| Crystal | Space group | System | Functional | V0 (RPBE) [Å³/atom] | RPBE formation energy [eV atom⁻¹] |
|---|---|---|---|---|---|
| Ca1 K1 Lu4 Na1 O8 | P21/m | compare: mixture | RPBE | 16.47 | -2.847 |